We ran r²SCAN+rVV10 on Cs<sub>2</sub>CePa<sub>2</sub>Se<sub>6</sub> (space group C2/m, #12) and found that its unit-cell volume is 805.4 Å³ and its number of formula units Z is 2.
When YNi<sub>2</sub>Al (space group P6<sub>3</sub>/mmc, #194) is calculated with GGA-PBEsol, the unit-cell volume (8 atoms) is 128.8 Å³.
We ran GGA-PBE on SrPbRu<sub>2</sub>O<sub>6</sub> (space group I-42m, #121) and found that its unit-cell volume (Z = 2) is 250.1 Å³.
When Sr2LaIrO6 (space group R-3) is calculated with r²SCAN, the unit-cell volume (hexagonal axes, 30 atoms) is 444.3 Å³.